WC predicts that Be3CdTe4 (P-43m) (on the lattice of Be3ZnTe4) has a lowest Γ-point phonon frequency excluding acoustic modes (imaginary reported as negative) of 58.65 1/cm.